Simulation summary

* C12H4F4Cl2O2 in P-1: LDA cell volume V 271.6 Å³, number of atoms in the cell 24
* cubic AlSb: r2SCAN+rVV10 conventional cell volume (8 atoms) 233.6 Å³